crystal	symmetry	functional	average interband dielectric loss factor ε″ over the 800–2500 nm band
Pt3Sb	#139	r2SCAN	25
Hf4ZrZn5	P4/mmm	r2SCAN	31
Zr2NiN	#63	r2SCAN	28
Pd5PtCu2	#55	r2SCAN	42
CoRhPt	#107	r2SCAN	64
ScCo2CP	#63	r2SCAN	30
RuRh4Pt5	#123	r2SCAN	68
Ca6CuAg5	Cmmm	r2SCAN	3.6
Sr2Zn3AlGe4	P-4m2	r2SCAN	13
CrCoAs	P-62m	r2SCAN	24
ZrBi	#129	r2SCAN+rVV10	18
Ca2TiRh5Si2	#127	r2SCAN	26
TiTaAlC	#186	r2SCAN	25
Y3Mo2N6	#139	r2SCAN	16
Ti5MnGa2	#139	r2SCAN	36
LaCrGe3	#194	r2SCAN	25
HfZr3N	Cm	r2SCAN	36
Y3Rh2Cu	P-3m1	r2SCAN	30
Ti2CuAu	P4mm	r2SCAN	25
Au9Zn4	#87	r2SCAN	27
ScIrGa	#62	r2SCAN	40
Ba2AuGaN	#11	r2SCAN+rVV10	17
ScCr6Si6	#191	r2SCAN	35
LaNi2BiAs	#129	r2SCAN	33
Ag2Au8Sn	#12	r2SCAN	54
FeRhSi	#129	r2SCAN	31
CaY2Ag2	#127	r2SCAN	38
AgAu5Si	#123	r2SCAN	32
ordered Ti2Sn0.5Ge0.5N	#187	r2SCAN	36
Ca2PdGa12	#123	r2SCAN	36
SrAu2Ge2	#139	r2SCAN	12